Simulation summary

HSE06+D3(BJ) predicts that a neutral Hf vacancy (V_Hf) (site 2 of 4) in Hf4SSe6Te in P3m1, No. 156 (supercell size: 36 atoms) has a density of states within about 0.4 eV of the Fermi level of 0.171 states/eV per atom.
rev-vdW-DF2 predicts that ScAuGa in P-6m2, No. 187 has a density of states within about 0.4 eV of the Fermi level of 0.521 states/eV per atom.
DFT-HSE06 gives SrFeCoSi2 in F222 a density of states within about 0.4 eV of the Fermi level of 0.301 states/eV per atom.
DFT-r2SCAN gives Nb8AsP7 in Cmm2, No. 35 (P = 12 GPa) a density of states within about 0.4 eV of the Fermi level of 0.202 states/eV per atom.
HSE12 gives HfPtSe2Te2 in P-3m1, No. 164 a density of states within about 0.4 eV of the Fermi level of 0.090 states/eV per atom.
HISS gives a Cd substitutional on Al (Cd_Al) (6-fold site) in CaY2Cu2Al7 in R-3m, No. 166 (1 of 28 replaced) a density of states within about 0.4 eV of the Fermi level of 0.296 states/eV per atom.
DFT (LDA) predicts that Ge5Si4C3 in Pm (+5.4% shear strain between [001] and [010]) has a density of states within about 0.4 eV of the Fermi level of 0.102 states/eV per atom.
N12 gives Al substituting for Si (site 3 of 3) in NbSi7C8 in P-4m2 (1 in 14) a density of states within about 0.4 eV of the Fermi level of 0.212 states/eV per atom.